First-principles data

Within a photodiode's simulation (drift-diffusion, with HSE06's gap and AMSET on r²SCAN's bands), CaCu2O4 (space group I4_1/a) (wavelength: 670, thickness: 2500, diameter: 30, bias: 5, gap: HSE06, bands: semilocal) is found to have a quantum efficiency under 670 nm illumination of 0.00 % and a bandwidth-efficiency product (BEP) of 0.00 GHz.